compound & symmetry & theory & remark & result \\
\hline
Co$_{4}$FeTi & F$\bar{4}$3m & r²SCAN & - & G-modulus 82.7 GPa; E 216 GPa; Poisson ratio 0.31; theoretical density 7.84 g/cm^3; K 189 GPa; universal anisotropy index A^U 1.1 \\
In$_{5}$AgSe$_{4}$S$_{4}$ & P$\bar{4}$2m & r²SCAN+rVV10 & without LO-TO splitting & highest-frequency Γ mode without LO–TO splitting 323 cm-1 \\